Simulation summary

We ran HSE06+D3 on monoclinic GaAlS3 in C2/m and found that its volume of the conventional unit cell (20 atoms) is 364.6 Å³.

When SnGe in R-3m is calculated with AM05, the cell volume V (hexagonal axes) is 347.7 Å³ and the number of formula units Z is 6.

We ran PBEsol on RuPt2AuAl2 in P-4m2 and found that its volume of the conventional unit cell is 103.8 Å³ and its number of formula units Z is 1.

We ran MACE-MPA-0 (machine-learned potential) on orthorhombic Pb2ZrNbO6 in Pmm2 and found that its cell volume is 148.2 Å³ and its number of atoms in the cell is 10.

We ran r2SCAN on Th2Tc3Co in C2/m and found that its conventional cell volume is 225.2 Å³ and its number of atoms in the cell is 12.

We ran r2SCAN on cubic IrGaGe in F-43m and found that its unit-cell volume (Z = 4) is 205.3 Å³.

When cubic Hf(BH4)4 in P-43m is calculated with r2SCAN+rVV10, the conventional cell volume (21 atoms) is 189.0 Å³.

When monoclinic CoNi5Al6 in P2/m is calculated with PBE, the unit cell volume (12 atoms) is 144.3 Å³ and the volume per atom is 12.03 Å³.

When Na3CuCl4 in P-43m is calculated with PW91, the volume of the conventional unit cell (8 atoms) is 213.9 Å³.

We ran r2SCAN+U on triclinic CuMn2F6 in P-1 and found that its conventional cell volume (18 atoms) is 225.9 Å³.

We ran vdW-DF-cx on tetragonal Li2PdPtH2 in P4/mmm and found that its conventional cell volume is 58.80 Å³ and its number of formula units Z is 1.

When cubic BeO2 in Pa-3 is calculated with r2SCAN, the unit cell volume is 78.53 Å³ and the number of formula units Z is 4.

When tetragonal BaSrO2 in P4/mmm is calculated with MACE-MPA-0 (machine-learned potential), the unit cell volume is 79.33 Å³, the number of formula units Z is 1 and the volume per atom is 19.83 Å³.

We ran r2SCAN+U on rhombohedral Mg3Ni2Mn3O8 in R-3m and found that its unit cell volume (hexagonal axes) is 474.2 Å³ and its number of atoms in the cell is 48.

When monoclinic SrFeF5 in Cm is calculated with r2SCAN+U, the cell volume (14 atoms) is 208.0 Å³.

When monoclinic SnGe5N8 in Pm is calculated with PET-OMat-S+D3(BJ) (machine-learned potential), the unit cell volume is 183.6 Å³ and the number of formula units Z is 1.

When MgZnO2 in Cm is calculated with PBE, the volume of the unit cell (16 atoms) is 196.3 Å³.

When Re2SSe3 in P3m1 is calculated with rev-vdW-DF2, the unit-cell volume is 233.3 Å³, the number of atoms in the cell is 12 and the volume per atom is 19.45 Å³.

We ran BEEF-vdW on GaBNSb in Cm and found that its unit cell volume is 125.9 Å³ and its number of formula units Z is 2.

We ran PET-MAD-S 1.6 (machine-learned potential) on monoclinic Ca2SnF8 in C2/m and found that its unit cell volume (Z = 2) is 304.8 Å³ and its volume per atom is 13.85 Å³.

We ran LDA on rhombohedral BaIr2Cd in R-3m and found that its unit cell volume (hexagonal axes) is 298.9 Å³ and its number of atoms in the cell is 12.

When rhombohedral Ga3SiO6 in R-3 is calculated with r2SCAN, the unit-cell volume (hexagonal axes) is 604.2 Å³, the number of atoms in the cell is 60 and the volume per atom is 10.07 Å³.

We ran r2SCAN+rVV10 on orthorhombic KNb2O3N in Pmm2 and found that its unit-cell volume is 206.1 Å³, its number of formula units Z is 2 and its volume per atom is 14.72 Å³.

When trigonal RuPt2 in P-3m1 is calculated with LDA, the cell volume is 42.58 Å³ and the number of atoms in the cell is 3.